First-principles data

W₂IrRu [Cmmm] | r²SCAN | calculated electronic band gap: 0.00 eV
B4 magnesium selenide, interstitial Zn (Znᵢ) | the study of a defect in DD-RSH-CAM (with r2SCAN+rVV10's lattice and size correction) | DD-RSH-CAM donor ionization energy: 1.55 eV | deepest defect level from the nearest band edge (DD-RSH-CAM): 2.06 eV
CuAlW₂O₈ [P3̄m1] | GGA-PBEsol | volume: 12.8 A^3/atom
P213 RhSi(111) on P63/mmc ScAl3C3(0001) | r2SCAN+rVV10 | closest atomic contact across the interface: 1.86 angstrom | interface dipole (ID): 2.66 eV
CsBaF₃ [R3c] | PBE0+SOC | compression modulus: 30 GPa
CaGa₂As₂ [R3̄m] | r2SCAN+rVV10 | formation energy from the elements: -0.77 eV per atom
Sc₁₂Ni₅Sb [Immm] | r²SCAN | net magnetic moment μ: 0.08 μB/atom
Zn₂InSbO₆ [R3] | r²SCAN | second-order elastic constant C15: -8.0 GPa
Mg₂Rh₉Ir [P4/mmm] | r²SCAN | Rh-4d N(EF) per eV per Rh atom: 1.07 | Ir-5d N(EF) per eV per Ir atom: 1.22
CaPTe3 [P21/c] | r2SCAN+rVV10 | mean atoms-in-molecules (AIM) charge on Ca: 1.49 e | mean atoms-in-molecules (AIM) charge on P: -0.19 e | mean atoms-in-molecules (AIM) charge on Te: -0.43 e
spinel CdCr2Se4 [Fd-3m] | r2SCAN0 | local spin moment on Cr: 3.06 μB
Nb2O3 [R-3] | HSE06+SOC (remark: The electrons are so heavy that they may hop rather than move in bands, which the calculation assumes) | S (undoped, τ ∝ 1/DOS, 300 K): 805 μV K⁻¹ | S (undoped, τ ∝ 1/DOS, 600 K): 402 μV K⁻¹ | S (undoped, τ ∝ 1/DOS, 900 K): 267 μV K⁻¹
lithium indium diphosphate (LiInP₂O₇) [P2₁], p-type transport | r2SCAN+SOC (remark: The holes are so heavy that they may hop rather than move in bands, which the calculation assumes) | thermopower at 900 K for a doping level of 1e+18 cm⁻³: 848 μV K⁻¹ | thermopower at 900 K for a doping level of 1e+19 cm⁻³: 649 μV K⁻¹ | thermopower at 900 K for a doping level of 1e+20 cm⁻³: 451 μV K⁻¹ | thermopower at 900 K for a doping level of 1e+21 cm⁻³: 253 μV K⁻¹
Zn₂InAsTe₂ [P3m1] | r²SCAN | net magnetic moment μ: 0.00 μB/atom
sodium cuprate(III) (NaCuO₂) [C2/m] | r²SCAN | Cu 3d electron count per atom (filled states): 9.0 | VBM-referenced center of mass of the occupied Cu 3d partial DOS: -3.02 eV | O 2p electron count per atom (filled states): 5.1 | VBM-referenced center of mass of the occupied O 2p partial DOS: -2.70 eV
NaVO₂F₂ [P2₁], absolute temperature 300 K | r²SCAN | frequency at which the normalised accumulated lattice thermal conductivity for 100 nm crystallites reaches 50%: 107 cm⁻¹ | frequency at which the normalised accumulated lattice thermal conductivity for 100 nm crystallites reaches 90%: 703 cm⁻¹
Li₂CeNpSe₄ [P2/m] | r²SCAN | formation energy relative to the convex hull: 3 meV per atom | cohesive energy (E_coh): 4.54 eV per atom | calculated density: 5.84 g/cm3 | DFT+SOC formation energy: -1.814 eV per atom
BaMg₃TiN₄ [Cm] | r²SCAN | dω_max/dP: 5.8 cm-1/GPa | mode Grüneisen parameter of the highest-frequency phonon: 0.86 | lowest mode gamma of vibrations at 50 cm-1 or higher: 0.43 | bulk modulus B: 112 GPa
W₅Cu [Cmmm] | PET-OMat-S (machine-learned potential) | softest optical mode frequency at q = 0 (negative if unstable): 76.16 cm⁻¹
Pb2ZnSnS4 [Pmm2] | PET-OMAD-S (machine-learned potential) (remark: without LO-TO splitting) | ω_max(Γ): 267 cm⁻¹
molybdenum phosphide (MoP) [I4₁md] | r²SCAN | mean phonon frequency ⟨ω⟩ for Mo atoms: 206 cm⁻¹ | mean phonon frequency ⟨ω⟩ for P atoms: 346 cm⁻¹
Zr₂Ni₂Pd₂InAl [P4̄m2] | r²SCAN | interband contribution to ε2 at 3 eV: 11 | interband contribution to ε2 at 5 eV: 8.8
CaZrO₃(010) covered by BaSrTi₂O₆(110) [perovskite (100)] | r2SCAN+rVV10 | ideal work of separation: 2.94 J m⁻² | closest atomic contact across the interface: 1.91 angstrom | interface dipole (ID): 1.94 eV
Dy2Mo3Si4 [P21/c] | PBEsol+DMFT at 600 K with a fixed double counting (remark: 4f levels left out) | magnetic-ion contribution to the states at the poorer edge of the DMFT gap (0 if there is no gap or a wide band sets it): 0.00 %
Rb4Bi3SbSe8 [R-3m], 121Sb Mössbauer spectrum | r2SCAN+rVV10 | Sb Mössbauer isomer shift with respect to InSb: -8.47 mm/s | Mössbauer quadrupole coupling of antimony: -0.24 mm/s | electric field gradient (EFG) Vzz at antimony nuclei: 0.54 ×10²¹ V/m² | (Vxx − Vyy)/Vzz at the Sb site: 0.00
Ca₂RuP₄ [P2₁/c] | r²SCAN | mean atoms-in-molecules (AIM) charge on Ca: 1.44 e | mean atoms-in-molecules (AIM) charge on Ru: 0.02 e | mean atoms-in-molecules (AIM) charge on P: -0.72 e
LiY(BH4)4 [P-42m] | r2SCAN+rVV10 | highest-frequency B NQR line: 0.398 MHz
C₅H₉ClN₆O₂ [P2₁] | r2SCAN+rVV10 | electric field gradient (EFG) Vzz at chlorine nuclei: 1.58 ×10²¹ V/m² | (Vxx − Vyy)/Vzz at the Cl site: 0.89 | Cl NQCC (absolute value): 3.13 MHz | highest-frequency Cl NQR line: 1.76 MHz
LiTaS₃ [Pnma], under biaxial strain of +1% in the (010) plane | r²SCAN | longest center-to-vertex distance in the Li coordination polyhedron: 2.512 angstrom
Hf2IrGe [P21/m] | r²SCAN | plasma frequency ωp: 3.94 eV | root-mean-square Fermi velocity: 4.06 ×10⁵ m/s | interconnect figure of merit ρλ: 14.6 ×10⁻¹⁶ Ω m² | lowest plasma frequency ωp: 3.30 eV | Drude plasma energy (maximum over directions): 4.83 eV | ρ0λ along the best axis: 11.1 ×10⁻¹⁶ Ω m²
Ce₂NiS₄ [P2₁/m] | r²SCAN | net magnetic moment μ: 0.17 μB/atom
Y₂PTe [R3̄m] | SCAN | density of states N(E) averaged over approximately EF ± 0.2 eV: 0.364 states/eV per atom | Fermi-surface average of vF: 6.064 10⁵ m/s